{"formula": "PdPt3Si4", "sg": "Pm, #6", "xc": "r2SCAN meta-GGA", "44 component of the elastic stiffness tensor in Voigt notation [GPa]": 85.5, "55 component of the elastic stiffness tensor in Voigt notation [GPa]": 102, "66 component of the elastic stiffness tensor in Voigt notation [GPa]": 62.5, "15 component of the elastic stiffness tensor in Voigt notation [GPa]": -1.1, "25 component of the elastic stiffness tensor in Voigt notation [GPa]": -2.8, "35 component of the elastic stiffness tensor in Voigt notation [GPa]": -1.0}
{"formula": "ZnSeO4", "sg": "Pnma, #62", "xc": "r2SCAN meta-GGA", "44 component of the elastic stiffness tensor in Voigt notation [GPa]": 28.9, "55 component of the elastic stiffness tensor in Voigt notation [GPa]": 34.1, "66 component of the elastic stiffness tensor in Voigt notation [GPa]": 35.5}
{"formula": "Ca2Au3Al4Si2", "sg": "Cmmm, #65", "xc": "r2SCAN meta-GGA", "11 component of the elastic stiffness tensor in Voigt notation [GPa]": 120, "12 component of the elastic stiffness tensor in Voigt notation [GPa]": 90.0, "13 component of the elastic stiffness tensor in Voigt notation [GPa]": 65.2, "22 component of the elastic stiffness tensor in Voigt notation [GPa]": 168, "23 component of the elastic stiffness tensor in Voigt notation [GPa]": 59.6, "33 component of the elastic stiffness tensor in Voigt notation [GPa]": 132}
{"formula": "Ca2NiSi2", "sg": "C2/m, #12", "xc": "r2SCAN meta-GGA", "46 component of the elastic stiffness tensor in Voigt notation [GPa]": -3.9}
{"formula": "Ta", "sg": "Im-3m, #229", "observed": "C11 = 267 GPa (bcc, single crystal, 298 K), C12 = 161.1 GPa (bcc, single crystal, 300 K), C44 = 82.6 GPa (cubic, single crystal, 298 K)", "xc": "r2SCAN meta-GGA", "11 component of the elastic stiffness tensor in Voigt notation [GPa]": 275, "12 component of the elastic stiffness tensor in Voigt notation [GPa]": 168, "44 component of the elastic stiffness tensor in Voigt notation [GPa]": 76.7}
{"formula": "omeiite (OsAs2)", "sg": "Pnnm", "xc": "r2SCAN meta-GGA", "44 component of the elastic stiffness tensor in Voigt notation [GPa]": 92.5, "55 component of the elastic stiffness tensor in Voigt notation [GPa]": 165, "66 component of the elastic stiffness tensor in Voigt notation [GPa]": 167}
{"formula": "NaLiZn3O4", "sg": "Cm", "xc": "r2SCAN meta-GGA", "46 component of the elastic stiffness tensor in Voigt notation [GPa]": 10.0}
{"formula": "Y3ScGe2C", "sg": "Immm, #71", "xc": "r2SCAN meta-GGA", "11 component of the elastic stiffness tensor in Voigt notation [GPa]": 195, "12 component of the elastic stiffness tensor in Voigt notation [GPa]": 26.5, "13 component of the elastic stiffness tensor in Voigt notation [GPa]": 41.6, "22 component of the elastic stiffness tensor in Voigt notation [GPa]": 200, "23 component of the elastic stiffness tensor in Voigt notation [GPa]": 29.7, "33 component of the elastic stiffness tensor in Voigt notation [GPa]": 181}
{"formula": "CuAuSe2S2", "sg": "P21/m, #11", "xc": "r2SCAN meta-GGA", "46 component of the elastic stiffness tensor in Voigt notation [GPa]": 5.7}
{"formula": "IrPd2Al4", "sg": "Cmmm", "xc": "r2SCAN meta-GGA", "44 component of the elastic stiffness tensor in Voigt notation [GPa]": 80.2, "55 component of the elastic stiffness tensor in Voigt notation [GPa]": 78.7, "66 component of the elastic stiffness tensor in Voigt notation [GPa]": 100}
{"formula": "Ca2Co2RhIr2B4", "sg": "Fmmm, #69", "xc": "r2SCAN meta-GGA", "44 component of the elastic stiffness tensor in Voigt notation [GPa]": 74.9, "55 component of the elastic stiffness tensor in Voigt notation [GPa]": 99.0, "66 component of the elastic stiffness tensor in Voigt notation [GPa]": 61.1}
{"formula": "ordered Ta0.8Nb0.2Mn", "sg": "P4/mmm, #123", "xc": "r2SCAN meta-GGA", "11 component of the elastic stiffness tensor in Voigt notation [GPa]": 496, "12 component of the elastic stiffness tensor in Voigt notation [GPa]": 127, "13 component of the elastic stiffness tensor in Voigt notation [GPa]": 127, "33 component of the elastic stiffness tensor in Voigt notation [GPa]": 495, "44 component of the elastic stiffness tensor in Voigt notation [GPa]": 95.3, "66 component of the elastic stiffness tensor in Voigt notation [GPa]": 95.7}
{"formula": "Nb6ZnSn", "sg": "Cmmm, #65", "xc": "r2SCAN meta-GGA", "11 component of the elastic stiffness tensor in Voigt notation [GPa]": 225, "12 component of the elastic stiffness tensor in Voigt notation [GPa]": 144, "13 component of the elastic stiffness tensor in Voigt notation [GPa]": 140, "22 component of the elastic stiffness tensor in Voigt notation [GPa]": 230, "23 component of the elastic stiffness tensor in Voigt notation [GPa]": 130, "33 component of the elastic stiffness tensor in Voigt notation [GPa]": 231}
{"formula": "Na4SeO5", "sg": "P-1, #2", "xc": "r2SCAN meta-GGA", "44 component of the elastic stiffness tensor in Voigt notation [GPa]": 36.6, "55 component of the elastic stiffness tensor in Voigt notation [GPa]": 32.1, "66 component of the elastic stiffness tensor in Voigt notation [GPa]": 34.6, "14 component of the elastic stiffness tensor in Voigt notation [GPa]": -5.0, "15 component of the elastic stiffness tensor in Voigt notation [GPa]": -5.7, "16 component of the elastic stiffness tensor in Voigt notation [GPa]": -4.9}
{"formula": "FeCrF6", "sg": "R-3, #148", "xc": "r2SCAN+U", "15 component of the elastic stiffness tensor in Voigt notation [GPa]": -0.3}
{"formula": "TaNiRu", "sg": "Cm, #8", "xc": "r2SCAN meta-GGA", "46 component of the elastic stiffness tensor in Voigt notation [GPa]": 12.1}
{"formula": "HfCoNiGa", "sg": "F-43m, #216", "xc": "r2SCAN meta-GGA", "11 component of the elastic stiffness tensor in Voigt notation [GPa]": 247, "12 component of the elastic stiffness tensor in Voigt notation [GPa]": 132, "44 component of the elastic stiffness tensor in Voigt notation [GPa]": 108}
{"formula": "Ba3Ag2Sb4", "sg": "C2/m, #12", "xc": "r2SCAN+rVV10", "46 component of the elastic stiffness tensor in Voigt notation [GPa]": 2.9}
{"formula": "MgZrSe2", "sg": "P63/mmc", "xc": "r2SCAN meta-GGA", "11 component of the elastic stiffness tensor in Voigt notation [GPa]": 150, "12 component of the elastic stiffness tensor in Voigt notation [GPa]": 47.4, "13 component of the elastic stiffness tensor in Voigt notation [GPa]": 62.7, "33 component of the elastic stiffness tensor in Voigt notation [GPa]": 172, "44 component of the elastic stiffness tensor in Voigt notation [GPa]": 63.8}
{"formula": "YCuAu4Zn2", "sg": "R-3m", "xc": "r2SCAN meta-GGA", "11 component of the elastic stiffness tensor in Voigt notation [GPa]": 185, "12 component of the elastic stiffness tensor in Voigt notation [GPa]": 95.3, "13 component of the elastic stiffness tensor in Voigt notation [GPa]": 88.7, "33 component of the elastic stiffness tensor in Voigt notation [GPa]": 123, "44 component of the elastic stiffness tensor in Voigt notation [GPa]": 27.6, "14 component of the elastic stiffness tensor in Voigt notation [GPa]": -21.6}
{"formula": "LiEu2IrO6", "sg": "P21/c, #14", "xc": "r2SCAN meta-GGA", "11 component of the elastic stiffness tensor in Voigt notation [GPa]": 188, "12 component of the elastic stiffness tensor in Voigt notation [GPa]": 81.8, "13 component of the elastic stiffness tensor in Voigt notation [GPa]": 81.9, "22 component of the elastic stiffness tensor in Voigt notation [GPa]": 142, "23 component of the elastic stiffness tensor in Voigt notation [GPa]": 88.5, "33 component of the elastic stiffness tensor in Voigt notation [GPa]": 202}
{"formula": "Ga3Cl7", "sg": "Pna21, #33", "xc": "r2SCAN+rVV10", "11 component of the elastic stiffness tensor in Voigt notation [GPa]": 19.2, "12 component of the elastic stiffness tensor in Voigt notation [GPa]": 6.3, "13 component of the elastic stiffness tensor in Voigt notation [GPa]": 8.2, "22 component of the elastic stiffness tensor in Voigt notation [GPa]": 21.4, "23 component of the elastic stiffness tensor in Voigt notation [GPa]": 11.9, "33 component of the elastic stiffness tensor in Voigt notation [GPa]": 14.1}
{"formula": "BaCuSiTe3", "sg": "Pc, #7", "xc": "r2SCAN+rVV10", "44 component of the elastic stiffness tensor in Voigt notation [GPa]": 20.6, "55 component of the elastic stiffness tensor in Voigt notation [GPa]": 15.4, "66 component of the elastic stiffness tensor in Voigt notation [GPa]": 15.0, "15 component of the elastic stiffness tensor in Voigt notation [GPa]": -1.6, "25 component of the elastic stiffness tensor in Voigt notation [GPa]": 1.4, "35 component of the elastic stiffness tensor in Voigt notation [GPa]": -0.4}
{"formula": "CaYBiSe4", "sg": "P2/m", "xc": "r2SCAN+rVV10", "11 component of the elastic stiffness tensor in Voigt notation [GPa]": 96.8, "12 component of the elastic stiffness tensor in Voigt notation [GPa]": 23.6, "13 component of the elastic stiffness tensor in Voigt notation [GPa]": 32.1, "22 component of the elastic stiffness tensor in Voigt notation [GPa]": 96.1, "23 component of the elastic stiffness tensor in Voigt notation [GPa]": 24.2, "33 component of the elastic stiffness tensor in Voigt notation [GPa]": 62.8}
{"formula": "Mg6SnBi2", "sg": "Immm, #71", "xc": "r2SCAN+rVV10", "remark": "elastically unstable", "11 component of the elastic stiffness tensor in Voigt notation [GPa]": 52.0, "12 component of the elastic stiffness tensor in Voigt notation [GPa]": 33.0, "13 component of the elastic stiffness tensor in Voigt notation [GPa]": 20.0, "22 component of the elastic stiffness tensor in Voigt notation [GPa]": 61.4, "23 component of the elastic stiffness tensor in Voigt notation [GPa]": 26.8, "33 component of the elastic stiffness tensor in Voigt notation [GPa]": 65.4}
{"formula": "Mg3Zr2Ga3", "sg": "Pmmm, #47", "xc": "r2SCAN meta-GGA", "11 component of the elastic stiffness tensor in Voigt notation [GPa]": 154, "12 component of the elastic stiffness tensor in Voigt notation [GPa]": 62.8, "13 component of the elastic stiffness tensor in Voigt notation [GPa]": 52.3, "22 component of the elastic stiffness tensor in Voigt notation [GPa]": 151, "23 component of the elastic stiffness tensor in Voigt notation [GPa]": 32.6, "33 component of the elastic stiffness tensor in Voigt notation [GPa]": 153}
{"formula": "CaMg2Ga", "sg": "Cmcm, #63", "xc": "r2SCAN meta-GGA", "44 component of the elastic stiffness tensor in Voigt notation [GPa]": 23.0, "55 component of the elastic stiffness tensor in Voigt notation [GPa]": 48.6, "66 component of the elastic stiffness tensor in Voigt notation [GPa]": 34.5}
{"formula": "Fe2CoPd3", "sg": "Cmmm", "xc": "r2SCAN meta-GGA", "11 component of the elastic stiffness tensor in Voigt notation [GPa]": 226, "12 component of the elastic stiffness tensor in Voigt notation [GPa]": 165, "13 component of the elastic stiffness tensor in Voigt notation [GPa]": 146, "22 component of the elastic stiffness tensor in Voigt notation [GPa]": 213, "23 component of the elastic stiffness tensor in Voigt notation [GPa]": 143, "33 component of the elastic stiffness tensor in Voigt notation [GPa]": 270}
{"formula": "LaCu3S3", "sg": "R-3", "xc": "r2SCAN meta-GGA", "11 component of the elastic stiffness tensor in Voigt notation [GPa]": 132, "12 component of the elastic stiffness tensor in Voigt notation [GPa]": 50.9, "13 component of the elastic stiffness tensor in Voigt notation [GPa]": 48.7, "33 component of the elastic stiffness tensor in Voigt notation [GPa]": 150, "44 component of the elastic stiffness tensor in Voigt notation [GPa]": 24.2, "14 component of the elastic stiffness tensor in Voigt notation [GPa]": 0.8}
{"formula": "Zr3Ir", "sg": "I-42m, #121", "xc": "r2SCAN meta-GGA", "11 component of the elastic stiffness tensor in Voigt notation [GPa]": 163, "12 component of the elastic stiffness tensor in Voigt notation [GPa]": 137, "13 component of the elastic stiffness tensor in Voigt notation [GPa]": 92.9, "33 component of the elastic stiffness tensor in Voigt notation [GPa]": 171, "44 component of the elastic stiffness tensor in Voigt notation [GPa]": 39.1, "66 component of the elastic stiffness tensor in Voigt notation [GPa]": 17.8}
{"formula": "CaRh4O8", "sg": "R-3m, #166", "xc": "r2SCAN meta-GGA", "11 component of the elastic stiffness tensor in Voigt notation [GPa]": 301, "12 component of the elastic stiffness tensor in Voigt notation [GPa]": 98.9, "13 component of the elastic stiffness tensor in Voigt notation [GPa]": 41.2, "33 component of the elastic stiffness tensor in Voigt notation [GPa]": 79.5, "44 component of the elastic stiffness tensor in Voigt notation [GPa]": 28.8, "14 component of the elastic stiffness tensor in Voigt notation [GPa]": -8.9}
{"formula": "HgIn4Te3", "sg": "Pmn21, #31", "xc": "r2SCAN+rVV10", "11 component of the elastic stiffness tensor in Voigt notation [GPa]": 42.7, "12 component of the elastic stiffness tensor in Voigt notation [GPa]": 25.9, "13 component of the elastic stiffness tensor in Voigt notation [GPa]": 24.8, "22 component of the elastic stiffness tensor in Voigt notation [GPa]": 36.0, "23 component of the elastic stiffness tensor in Voigt notation [GPa]": 25.9, "33 component of the elastic stiffness tensor in Voigt notation [GPa]": 46.4}